Calculated properties

Crystal  Symmetry  Functional  Remark  Result
monoclinic NaGeNbO5  C2/c  DFT-r2SCAN  -  energy above hull 0.0 meV/atom; cohesive energy 5.60 eV/atom; density 4.34 g/cm³
NASICON-type BaTi4(PO4)6  -  DFT-r2SCAN  -  energy above hull 0.0 meV/atom; cohesive energy 5.98 eV/atom; density 3.23 g/cm³
orthorhombic BaAg2TiS4  I222  DFT-r2SCAN  -  energy above hull 2 meV/atom; cohesive energy 4.30 eV/atom; density 4.54 g/cm³
NaEuMo2O8  I-4  DFT-r2SCAN  -  energy above hull 0.0 meV/atom; cohesive energy 5.58 eV/atom; density 5.29 g/cm³
Li4SmY3Te8  R-3m  r2SCAN+rVV10  4f levels left out  energy above hull 1 meV/atom; density 5.30 g/cm³; formation energy with spin-orbit coupling -1.519 eV/atom
KUTaO6  Imma  DFT-r2SCAN  -  energy above hull 55 meV/atom; cohesive energy 6.51 eV/atom; density 5.88 g/cm³; formation energy with spin-orbit coupling -3.061 eV/atom
tetragonal Ba2GaMoO6  I4/mmm  r2SCAN+U  -  energy above hull 42 meV/atom; density 6.87 g/cm³
orthorhombic CaCdSiO4  Pnma  DFT-r2SCAN  -  energy above hull 0.0 meV/atom; cohesive energy 5.46 eV/atom; density 4.30 g/cm³
tetragonal K2Ca2BiP  P4mm  r2SCAN+rVV10  -  energy above hull 50 meV/atom; cohesive energy 2.95 eV/atom; density 3.13 g/cm³; formation energy with spin-orbit coupling -0.883 eV/atom
trigonal TlPbTmCl6  P-31c  r2SCAN+rVV10  4f levels left out  energy above hull 30 meV/atom; density 4.59 g/cm³; formation energy with spin-orbit coupling -1.887 eV/atom
triclinic K4TiO4  P-1  DFT-r2SCAN  -  energy above hull 0.0 meV/atom; cohesive energy 4.43 eV/atom; density 2.62 g/cm³
orthorhombic FeCrO2Br2  Pmm2  r2SCAN+U+rVV10  -  energy above hull 61 meV/atom; density 4.68 g/cm³
Rb2UBr6  Fm-3m  r2SCAN+U  -  energy above hull 11 meV/atom; density 4.38 g/cm³
LiSeBr4  P-1  r2SCAN+rVV10  -  energy above hull 55 meV/atom; cohesive energy 2.33 eV/atom; density 4.09 g/cm³
monoclinic TiI3Br  P2_1/m  r2SCAN+rVV10  -  energy above hull 12 meV/atom; cohesive energy 3.11 eV/atom; density 4.08 g/cm³; formation energy with spin-orbit coupling -0.945 eV/atom
triclinic K2NiNp3O12  P-1  r2SCAN+U  -  energy above hull 91 meV/atom; density 5.51 g/cm³
cubic TlAlO2  Fd-3m  DFT-r2SCAN  -  energy above hull 58 meV/atom; cohesive energy 5.11 eV/atom; density 6.84 g/cm³; formation energy with spin-orbit coupling -2.228 eV/atom
LiCr(CO3)(SO4)  P21  r2SCAN+U  -  energy above hull 64 meV/atom; density 2.37 g/cm³
orthorhombic CsYBeTe3  Cmcm  r2SCAN+rVV10  -  energy above hull 24 meV/atom; cohesive energy 4.00 eV/atom; density 4.90 g/cm³; formation energy with spin-orbit coupling -1.236 eV/atom
monoclinic K3PmY2Te6  C2/m  r2SCAN+rVV10  4f levels left out  energy above hull 1 meV/atom; density 4.71 g/cm³; formation energy with spin-orbit coupling -1.655 eV/atom
monoclinic Rb2Cd2Te2S  C2/m  r2SCAN+rVV10  -  energy above hull 3 meV/atom; cohesive energy 2.74 eV/atom; density 4.71 g/cm³; formation energy with spin-orbit coupling -0.964 eV/atom
triclinic CeInSiS4  P-1  r2SCAN+rVV10  -  energy above hull 41 meV/atom; cohesive energy 4.74 eV/atom; density 3.94 g/cm³
skutterudite CeOs4P12  -  DFT-r2SCAN  -  energy above hull 0.0 meV/atom; cohesive energy 5.25 eV/atom; density 7.98 g/cm³; formation energy with spin-orbit coupling -0.707 eV/atom
hexagonal BaZnBe2O4  P-62c  DFT-r2SCAN  -  energy above hull 41 meV/atom; cohesive energy 5.39 eV/atom; density 4.90 g/cm³